DFT results

At the r²SCAN level, InNi₆Te₂ in I-4m2, No. 119 shows a density of 8.38 g/cm³, an energy above competing phases of 101 meV/atom, a cohesive energy of 3.92 eV/atom and a states at Fermi level of 0.52 per eV per atom.